Computed values

Crystal; Symmetry; System; Functional; Remark; Result; experiment
chalcopyrite ZnGeAs2; I-42d; conduction electrons; HSE06 + spin-orbit coupling; -; "Seebeck coefficient α for a doping density of 1e+18/cm³ at 900 K -462 μV/K; Seebeck coefficient α for a doping density of 1e+19/cm³ at 900 K -305 μV/K; Seebeck coefficient α for a doping density of 1e+20/cm³ at 900 K -199 μV/K"; -
Fm-3m HfB12(111) on Fm-3m Cu(111), fit 2; -; -; r2SCAN+rVV10; -; d_min (film–substrate) 2.09 Å; -
ordered Ba0.5Sr0.5O; P4/mmm; -; r2SCAN; -; "ab-plane hole mass 0.67 m_0; mh* (∥ c) 13 m_0"; -
Al17O21N3; P1; -; r2SCAN; -; V/N 9.2 A^3/atom; -
Ta2W3Mo2; R-3m; -1% biaxial strain parallel to (0001); HSE12s; -; calculated band gap Eg 0.00 eV; -
BiInS3; Pnma; V_In defect; r2SCAN+rVV10 with HSE06 band edges; further charges may be stable; "E_ZPL (electron capture, initial charge -2) 1.27 eV; structural relaxation energy after a defect of charge -2 captures an electron 0.36 eV; mean phonon energy ħω for electron capture at q = -2 27 meV; lower limit of the Huang-Rhys parameter for electron capture at q = -2 13.4; classical barrier for electron capture by multiphonon emission at a center of charge -2 0.58 eV; Eem (radiative e⁻ capture, initial charge -2) 0.91 eV"; -
CdCo4O8; C2/m; -; r2SCAN+U shifted to the HSE06 gap; -; "principal refractive index at 589 nm (axis nearly normal to the ab plane) 2.35; real part of the refractive index for E ∥ b at 589 nm 2.84; refractive index for 589 nm light polarised at an angle of 4° to the a-axis 2.91"; -
Y4Mg3Al; R-3m; -; r2SCAN; -; "per-atom electron population of the occupied Y(4d) states 2.4; occupied Y 4d band centre relative to EF -1.21 eV; per-atom electron population of the occupied Al(3p) states 2.7; occupied Al 3p band centre relative to EF -1.69 eV"; -
TiSi; Cmcm; -; RPA@r2SCAN; -; E_form -0.69 eV/atom; TiSi (orthorhombic, Pnma): formation enthalpy = -39.2 kcal/mol, or -0.85 eV/atom
BeOsSi; I4mm; -; SG4; -; E_form -0.58 eV/atom; -
GeSi2Se6; C2/c; -; r2SCAN+rVV10; -; V/N 26.0 A^3/atom; -
C4H12N12Na2O6; C2/m; -; r2SCAN+rVV10 shifted to the HSE06 gap; -; "long-wavelength refractive index 1.71; electronic dielectric constant 2.92; refractive index at a wavelength of 589 nm 1.76; long-wavelength refractive-index anisotropy 0.471; birefringence (λ = 589 nm) 0.538; Abbe's number 18"; -
W2MnSe4Te2; P3m1; -; LDA; not the ground state; "DOS within ~0.2 eV of EF 0.232 states/eV per atom; electron spin polarization in an energy window around EF 82.53 %; maximum local spin moment 1.220 μ_B"; -
CrB; Cmcm; -; r2SCAN; -; "perceptual lightness L* 77; a* value 4; CIELAB b* 6; C* 7"; -
pyrite-type SnO2; -; N_O defect; r2SCAN with HSE06 band edges; further charges may be stable; "number of singly occupied orbitals in the +3 charge state 0.00; number of singly occupied orbitals in the +1 charge state 0.00; number of singly occupied orbitals in the 0 charge state 1"; -
SrAu2Sn2; P4/nmm; neutral V_Au defect, Wyckoff position 2a at (0.75, 0.25, 0), Au-rich limit; r2SCAN; -; defect formation enthalpy ΔHf 0.82 eV; -
InCr2Te4; Fd-3m; -; r2SCAN+rVV10; -; "magnitude of the spin contribution to the chromium magnetic moment in the presence of SOC 3.43 μ_B; total spin magnetization with SOC 6.78 μB per formula unit"; -
PuTa3O10; Fddd; -; r2SCAN; -; total magnetic moment per atom 0.21 Bohr magnetons per atom; -
CdCON2H4Cl2; P-1; F on O's site, in equilibrium with the phases into which the crystal would decompose; r2SCAN+rVV10 with HSE06 band edges; -; "defect formation energy at the valence band maximum (q = +1) -0.83 eV; defect formation energy at the valence band maximum (q = -1) 5.13 eV"; -
NbRuAs; F-43m; -; HSE12s; -; calculated lowest direct bandgap 2.481 eV; -
Ti2SnTaO8; Cmmm; -; r2SCAN+U; -; V/N 11.3 A^3/atom; -
NiPtBi3; P21/m; -; LDA; -; DOS within ~0.2 eV of EF 0.512 states/eV per atom; -
CdMn2SnO6; R3; -; PBEsol; -; lowest optical phonon frequency at Γ (imaginary shown as negative) 111.9 cm-1; -
BaBiAlO4; P21/m; -; r2SCAN; without LO-TO splitting; top zone-centre optical mode 770 cm-1; -